First-principles data

According to HSE06, Hg₂GeSiBi₄ in I4̄, #82 has a cell volume V of 549.0 Å³ and a number of formula units Z of 2.

At the r²SCAN level, SnMgLi₂Se₄ in P2/m, #10 shows a cell volume V (Z = 1) of 168.1 Å³.

According to SevenNet-l3i5 (machine-learned potential), SnCdLi₂Se₄ in I4̄2m, #121 has a unit-cell volume of 433.5 Å³, a number of atoms in the cell of 16 and a volume per atom of 27.09 Å³.

According to PBE, CoNi₂GeAl₂ in P4mm, #99 has a unit cell volume of 73.28 Å³, a number of atoms in the cell of 6 and a volume per atom of 12.21 Å³.

At the BLYP level, Mo₃Mn₂O₈ in P6₃mc, #186 shows a unit cell volume (Z = 2) of 311.2 Å³ and a volume per atom of 11.97 Å³.

According to rev-vdW-DF2, ReMoTe₄ in P6̄m2, #187 has a conventional cell volume of 152.9 Å³, a number of formula units Z of 1 and a volume per atom of 25.49 Å³.

At the SCAN0 level, cubic antiperovskite Ca3GeO in Pm-3m shows a unit-cell volume of 104.1 Å³, a number of atoms in the cell of 5 and a volume per atom of 20.82 Å³.

At the PBEsol level, antiperovskite InTi₃C shows a cell volume of 74.07 Å³ and a number of atoms in the cell of 5.

At the N12 level, AlRu₂Mn in R3̄m, #166 shows a conventional cell volume (hexagonal axes, 12 atoms) of 153.8 Å³.

According to LDA, NiIrMn₆N₂ in P4/mmm, #123 has a cell volume V of 97.77 Å³, a number of atoms in the cell of 10 and a volume per atom of 9.777 Å³.

At the revPBE level, Zn2GeO4 in R-3 shows a cell volume V (hexagonal axes) of 1789 Å³ and a number of formula units Z of 18.

According to rMS-RPBEl, ordered Mg₀.₆Cd₀.₄ in C2/m, #12 has a cell volume (10 atoms) of 230.2 Å³.

According to r2SCAN+D3(BJ), Nb7S12 in C2/m has a unit cell volume (38 atoms) of 702.6 Å³ and a volume per atom of 18.49 Å³.

At the r²SCAN level, C15 PbAu₂ shows a unit cell volume of 520.7 Å³ and a number of atoms in the cell of 24.

At the r2SCAN+rVV10 level, SnHgAg₂Se₄ in I4̄2m, #121 shows a conventional cell volume (Z = 2) of 442.7 Å³.

According to r²SCAN, SnAg₃P₇ in P2₁/m, #11 has a volume of the conventional unit cell (22 atoms) of 441.8 Å³ and a volume per atom of 20.08 Å³.